Simulation summary

Rb2NaPbBr5 in Cmc21 by r2SCAN+rVV10 → energy above hull 28 meV/atom, cohesive energy 3.10 eV/atom, density 4.29 g/cm³, formation energy with spin-orbit coupling -1.592 eV/atom
ordered CdSnSb$_{1.5}$P$_{0.5}$ in C2, #5 by r2SCAN+rVV10 → energy above hull 17 meV/atom, cohesive energy 2.75 eV/atom, density 5.60 g/cm³, formation energy with spin-orbit coupling -0.064 eV/atom
Cs3AcBi2Te6 in C2/m by r2SCAN+rVV10 → energy above hull 10 meV/atom, cohesive energy 3.27 eV/atom, density 5.93 g/cm³, formation energy with spin-orbit coupling -1.032 eV/atom
RbKTe in Pnma by r2SCAN+rVV10 → energy above hull 0.0 meV/atom, cohesive energy 2.65 eV/atom, density 3.31 g/cm³, formation energy with spin-orbit coupling -1.221 eV/atom
CsK$_2$IrO$_4$ in I4/mmm, #139 by r2SCAN → energy above hull 55 meV/atom, cohesive energy 3.94 eV/atom, density 4.90 g/cm³, formation energy with spin-orbit coupling -1.331 eV/atom
Cs3KOBr2 in Immm by r2SCAN+rVV10 → energy above hull 40 meV/atom, cohesive energy 2.96 eV/atom, density 3.81 g/cm³
Rb2CePmSe4 in P2/m by r2SCAN+rVV10 (remark: 4f levels left out) → energy above hull 0.0 meV/atom, density 4.96 g/cm³, net moment without the 4f moments of Pm 0.00 μB per formula unit
CuGaCl4 in Pna21 by r2SCAN → energy above hull 0.0 meV/atom, cohesive energy 3.10 eV/atom, density 3.00 g/cm³
SrCa$_3$Ag in P2$_1$/m, #11 by r2SCAN → energy above hull 53 meV/atom, cohesive energy 2.27 eV/atom, density 2.66 g/cm³
CsVN$_2$ in Fd$\bar{3}$m, #227 by r2SCAN → energy above hull 0.0 meV/atom, cohesive energy 4.70 eV/atom, density 4.89 g/cm³
AgSeH in Ama2, #40 by r2SCAN → energy above hull 12 meV/atom, cohesive energy 2.64 eV/atom, density 5.17 g/cm³
Na2H2P2O7·6H2O in C2/c by r2SCAN+rVV10 → energy above hull 3 meV/atom, cohesive energy 4.08 eV/atom, density 1.98 g/cm³ [observed: density 1.85 g/cm³]